| crystal | symmetry | theory | 400–700 nm absorption cross section per volume of a sphere in water in the small-particle limit [μm²/μm³] | 700–1350 nm absorption cross section per volume of a sphere in water in the small-particle limit [μm²/μm³] |
|---|---|---|---|---|
| YAg2Zn2 | I4/mmm, #139 | r2SCAN meta-GGA | 37 | 2.5 |
| LaRh2Ga | R-3m, #166 | r2SCAN meta-GGA | 13 | 4.8 |
| YGa2 | P6/mmm, #191 | r2SCAN meta-GGA | 14 | 6.9 |
| NbPd6Te | P4/mmm, #123 | r2SCAN meta-GGA | 11 | 3.9 |
| CaCu5-type YNi5 | - | r2SCAN meta-GGA | 16 | 4.2 |
| Y3InC | Pm-3m, #221 | r2SCAN meta-GGA | 12 | 4.4 |
| Ca2Zn3InAl4 | P-4m2 | r2SCAN meta-GGA | 10 | 5.4 |
| Mn2CoB2 | Cmmm | r2SCAN meta-GGA | 15 | 5.5 |
| YAgAs2 | Pnma, #62 | r2SCAN meta-GGA | 13 | 3.5 |
| Li3TbBi2 | P-3m1 | r2SCAN meta-GGA | 11 | 1.8 |
| Mn2Pt2O7 | Fd-3m, #227 | r2SCAN+U | 6.9 | 12 |
| Ag5Se2F2 | C2/m, #12 | r2SCAN meta-GGA | 7.2 | 11 |
| NiPdGa2 | P21, #4 | r2SCAN meta-GGA | 14 | 4.7 |
| Sr2RhAu | P21/m, #11 | r2SCAN meta-GGA | 20 | 6.2 |
| Ca6Mg5Sn | Cmmm | r2SCAN meta-GGA | 29 | 7.4 |
| Y5InSe4 | I4/m | r2SCAN+rVV10 | 24 | 10 |
| Y3RhB7 | Cmcm, #63 | r2SCAN meta-GGA | 13 | 6.5 |
| Ho5NiPb3 | P63/mcm, #193 | r2SCAN meta-GGA | 16 | 6.3 |
| Ba2Zn3Al5 | Ibam, #72 | r2SCAN meta-GGA | 14 | 6.8 |
| Y2AuSb4 | P-4m2, #115 | r2SCAN+rVV10 | 17 | 6.3 |
| NbRuRhPt | Pmmm | r2SCAN meta-GGA | 6.5 | 2.6 |
| SrTiIr | P4/nmm | r2SCAN meta-GGA | 18 | 5.8 |
| La4SbTe3 | Cmmm, #65 | r2SCAN+rVV10 | 12 | 22 |
| V5Cr4Ru | P4/mmm, #123 | r2SCAN meta-GGA | 6.9 | 4.6 |
| V3Si2 | P4/mbm, #127 | r2SCAN meta-GGA | 14 | 4.5 |
| Mg6GaSn | P4/mmm, #123 | r2SCAN meta-GGA | 8.0 | 3.4 |
| MnFeSi2 | P4/mmm, #123 | r2SCAN meta-GGA | 12 | 9.0 |
| SrCu2P4 | Fddd, #70 | r2SCAN meta-GGA | 8.2 | 2.9 |
| Nd3Pt2 | R-3, #148 | r2SCAN meta-GGA | 22 | 5.2 |
| Zr3Se4 | P63/m, #176 | r2SCAN+rVV10 | 19 | 12 |
| Y3ScPd12 | P4/mmm, #123 | r2SCAN meta-GGA | 8.0 | 5.6 |
| SrInGe | C2/m, #12 | r2SCAN meta-GGA | 10 | 3.4 |